Computed values

La$_{2}$ZnO$_{2}$Te$_{2}$ (space group P-4m2, #115)
functional: DFT (r2SCAN)
volume of the conventional unit cell (7 atoms): 166.0 Å³

ThReB (space group P-6m2, #187)
functional: r2SCAN+rVV10
volume of the conventional unit cell: 53.49 Å³
number of formula units Z: 1
volume per atom: 17.83 Å³